Calculated properties

| crystal | symmetry | system | method | remark | result |
|---|---|---|---|---|---|
| hexagonal BaAu4Zn6 | P-6m2 | (10-10) slab | r2SCAN meta-GGA | - | E_surf 0.79 J m-2 |
| V4W5Mo2 | C2/m | - | r2SCAN meta-GGA | - | abs. cross section per particle volume (small sphere in water, 400–700 nm) 11 μm²/μm³; abs. cross section per particle volume (small sphere in water, 700–1350 nm) 4.1 μm²/μm³ |
| rhombohedral K4Y3ScO8 | R-3m | - | r²SCAN shifted to the HSE06 gap | - | direct absorption onset at α = 1 μm⁻¹ 5.71 eV; computed E_onset − Eg 0.23 eV; direct absorption onset at α = 10 μm⁻¹ 5.97 eV; direct-transition absorption coefficient α(589 nm) 0.00 per μm; ideal solar cell efficiency η (thickness L = 0.5 μm, direct absorption) 0.0 % |
| tetragonal TiWCr | I4mm | - | r2SCAN meta-GGA | - | D(EF) with spin-orbit interaction 0.98 per eV per atom; atomisation energy per atom including spin-orbit effects 5.15 eV per atom |
| 4H-SiC(000-1) with a MgRh overlayer | - | - | r²SCAN with HSE06 band edges | this method failed its lab check | n-type barrier height 1.91 eV; p-type barrier height 1.22 eV |
| triclinic C6H12MgO14P2 | P-1 | - | r²SCAN+rVV10 | - | NN H–O separation 0.97 Å; NN H–C separation 1.08 Å; NN C–O separation 1.23 Å; shortest C–C distance 1.33 Å; NN P–O separation 1.48 Å; NN Mg–O separation 2.01 Å |
| tetragonal Nd9Th | P4/m | - | linear response in r²SCAN | - | dimensionless e-ph coupling constant 1.07 |
| HfTi2Ge3F18 | P-1 | - | r2SCAN meta-GGA | - | calculated density 3.26 g/cc; energy above the convex hull of competing phases 39 meV/atom; E_coh 4.93 eV per atom |
| silicon(110) with a rhodium germanide overlayer | - | - | r2SCAN meta-GGA | - | γ_int -0.02 J m-2 |
| rhombohedral CoNi2Sn4 | R-3m | - | r2SCAN meta-GGA | - | (ρλ)_max (worst transport axis) 47.6 ×10⁻¹⁶ Ω m² |
| hexagonal yttrium diboride (11-20)/tetragonal silver indium sulfide (110) interface | - | - | r²SCAN+rVV10 | this method failed a lab check: work of separation | interfacial work of separation 2.12 J m-2 |
| monoclinic Ca2Cu2Al3 | C2/m | - | r2SCAN meta-GGA | - | unscreened Drude plasma energy 4.70 eV; lowest principal unscreened plasma frequency 4.05 eV; energy of the lowest plasmon mode 12.99 eV; −ε1/ε2 at 633 nm 0.33; αs (opaque sample) 39 %; visible light transmittance of a 10 nm film 27 % |
| 3R-molybdenum disulphide | R3m | holes | r²SCAN with spin–orbit coupling | The undoped crystal's own electrons and holes change the coefficient by 10 μV/K or more up to 10¹⁸ per cm³ at 900 K, and the second set's often at heavier doping and lower temperature too. Those values hang on the gap, and on giving electrons and holes the same relaxation time. r2SCAN usually makes a gap too narrow. HSE06 gives these bands a gap of 1.41 eV | thermoelectric power (TEP) at 600 K with doping of 1e+18 per cubic centimetre 546 μV K⁻¹; thermoelectric power (TEP) at 600 K with doping of 1e+19 per cubic centimetre 349 μV K⁻¹; thermoelectric power (TEP) at 600 K with doping of 1e+20 per cubic centimetre 165 μV K⁻¹; thermoelectric power (TEP) at 600 K with doping of 1e+21 per cubic centimetre 51 μV K⁻¹ |
| HfZrS2Te2 | P3m1 | - | optB88-vdW | - | lowest optical phonon frequency at Γ (imaginary shown as negative) 18.45 cm⁻¹ |
| trigonal SrMg2Bi2 | P-3m1 | 300 K | r²SCAN+rVV10 | - | κ_lat (a axis) 5.7 W/m·K; b-direction phonon thermal conductivity kph 5.7 W/m·K; lattice thermal conductivity along the c axis 5.6 W/m·K |
| monoclinic FeAsP | P2_1/c | - | r2SCAN meta-GGA | - | incompressibility 167 GPa |